Computed values

Crystal & Space group & Functional & DOS near E$_{F}$ (about ±0.2 eV) [states/eV per atom] & Average v$_{F}$ [10⁵ m/s] & G$_{Hill}$ [GPa] & Polycrystalline Young's modulus (Hill) [GPa] & Stiffness matrix element C11 [GPa] & Stiffness matrix element C12 [GPa] \\
\hline
TaNiCu2 & P4mm & DFT-PBEsol & 0.525 & 4.490 & 55.32 & 151.5 & 231.7 & 173.2 \\